At the DFT-r2SCAN level, CrTiB₃ (Cmcm) shows a unit cell volume (Z = 4) of 170.8 Å³.
At the RPBE level, zircon-type holmium phosphate shows a unit cell volume of 300.2 Å³ and a number of atoms in the cell of 24.
According to DFT-r2SCAN, NiU₄Si₃ (I4/mcm) has a unit cell volume of 589.4 Å³, a number of atoms in the cell of 32 and a volume per atom of 18.42 Å³.
According to DFT-r2SCAN, BiSnF5 (Cm) has a unit cell volume (Z = 2) of 217.6 Å³.
At the DFT-HSE06 level, TiZrRa₂O₆ (Fm3̄m) shows a unit cell volume of 561.6 Å³, a number of formula units Z of 4 and a volume per atom of 14.04 Å³.
According to optB86b-vdW, alpha-germanium selenide (Pnma) has a unit cell volume (Z = 4) of 189.4 Å³.
According to DFT-PBEsol, Al₂PdCaGe (Fmm2) has a unit cell volume of 373.8 Å³ and a number of formula units Z of 4.
At the OFR2 level, SrNa₂SiO₄ (I4̄2m) shows a unit cell volume (Z = 2) of 207.9 Å³.
According to AM05, CdHgSe₂ (Pmc2₁) has a unit cell volume of 233.8 Å³ and a number of formula units Z of 2.
According to DFT-HSE06, AlInZrV (P4mm) has a unit cell volume of 71.44 Å³ and a number of formula units Z of 1.
At the DFT-PBEsol level, LaRhTe (F-43m) shows a unit cell volume (Z = 4) of 295.6 Å³.
At the DFT-PBEsol level, Bi₂Li (Cmcm) shows a unit cell volume of 320.6 Å³ and a number of atoms in the cell of 12.
At the r2SCAN+rVV10 level, luneburgite Mg₃[BPO₄(OH)₃]₂·6H₂O shows a unit cell volume (Z = 1) of 361.3 Å³.
At the DFT-PBEsol level, WDyB₄ (Pbam) shows a unit cell volume (Z = 4) of 247.0 Å³.
According to LC-ωPBE, Sr2ScBiO6 (R-3) has a unit cell volume (hexagonal axes, Z = 3) of 406.9 Å³.
At the DFT-r2SCAN level, AuPd₂Mg₃Y₃ (P6̄2m) shows a unit cell volume of 197.6 Å³ and a number of atoms in the cell of 9.
According to PBE+U, Pr3AlC (Pm-3m) has a unit cell volume (5 atoms) of 133.7 Å³.
According to DFT-PBEsol, Al₄PtRh₂Ru (P4mm) has a unit cell volume of 107.1 Å³ and a number of formula units Z of 1.
According to DFT-PBEsol, Rb5Sr2Bi3 (I4/mmm) has a unit cell volume (20 atoms) of 923.3 Å³.
At the BEEF-vdW level, WPd4 (I4/m) shows a unit cell volume of 154.2 Å³, a number of atoms in the cell of 10 and a volume per atom of 15.42 Å³.
At the rSCAN level, VB3 (R-3m) shows a unit cell volume (hexagonal axes, Z = 6) of 201.0 Å³.
At the DFT-PBEsol level, BiSr₄Sb (Cmcm) shows a unit cell volume of 889.7 Å³, a number of formula units Z of 4 and a volume per atom of 37.07 Å³.
According to DFT (LDA), ordered AlAs₀.₈Sb₀.₂ (Imm2) has a unit cell volume (20 atoms) of 472.8 Å³.
According to DFT-r2SCAN, La2Ag17 (R-3m) has a unit cell volume (hexagonal axes, 57 atoms) of 1129 Å³ and a volume per atom of 19.81 Å³.